We ran DFT-r2SCAN on the (010) surface of SrCaZnAsP (space group Cmc21) (ending in Sr over As) and found that its outward displacement of the outermost Sr atoms relative to the slab centre is -0.22 angstrom.

When a (211) slab of BC8 Si (outermost layer Si, subsurface Si, Si and 2 Si) is calculated with DFT-r2SCAN, the outward displacement of the outermost Si atoms relative to the slab centre is -0.74 angstrom.

When a (101) slab of Ba2Pt2Ag (space group Immm) (outermost layer a half layer of Ag, subsurface Ba) is calculated with DFT-r2SCAN, the outward displacement of the outermost Ag atoms relative to the slab centre is -0.26 angstrom.

We ran r²SCAN+U on a (001) slab of LiCeP4O12 (space group C2/c) (outermost layer O (out of PO2), subsurface O, PO (out of PO2) and PO) and found that its outward displacement of the outermost O atoms relative to the slab centre is 0.18 angstrom.

When a (011) slab of SbO(AsO4) (space group P2_12_12_1) (outermost layer O, subsurface O, As and O) is calculated with DFT-r2SCAN, the outward displacement of the outermost O atoms relative to the slab centre is -0.12 angstrom.

When a (130) slab of Zr3WN6 (space group Cmc2_1) (outermost layer N, subsurface Zr and N) is calculated with DFT-r2SCAN, the outward displacement of the outermost N atoms relative to the slab centre is -0.29 angstrom.

When a (110) slab of La3ZnO (space group Imma) (outermost layer a half layer of O, subsurface La) is calculated with r²SCAN+rVV10, the outward displacement of the outermost O atoms relative to the slab centre is -0.56 angstrom.

We ran DFT-r2SCAN on a (150) slab of LaFeSi2 (space group Cmcm) (outermost layer Fe, subsurface Si) and found that its outward displacement of the outermost Fe atoms relative to the slab centre is -0.36 angstrom.

When a (010) slab of arsenopyrite-type RuSbTe (space group P2_1/c) (outermost layer SbTe, subsurface 2 Ru) is calculated with DFT-r2SCAN, the outward displacement of the outermost Te atoms relative to the slab centre is 0.07 angstrom and the outward displacement of the outermost Sb atoms relative to the slab centre is -0.04 angstrom.